DFT results

When SbSeI (P63mc, #186) is calculated with rev-vdW-DF2, the unit cell volume is 198.5 Å³ and the number of formula units Z is 2. When Magnéli phase V5O9 is calculated with GGA-PBEsol, the unit cell volume is 274.4 Å³, the number of atoms in the cell is 28 and the volume per atom is 9.801 Å³. We ran r2SCAN+D4 on HfTiCl4 (Pmmn, #59) and found that its unit cell volume is 244.3 Å³, its number of formula units Z is 2 and its volume per atom is 20.36 Å³. When HgZn2S3 (P21) is calculated with GGA-PBEsol (remark: doubtful: it relaxed to a cell whose proportions differ from the given one's by over 8%), the volume of the unit cell (Z = 2) is 252.6 Å³.